{"compound": "Tb2MgS4", "space_group": "Fd-3m", "method": "HSEsol", "volume of the conventional unit cell (56 atoms) [Å³]": 1363, "volume per atom [Å³]": 24.34}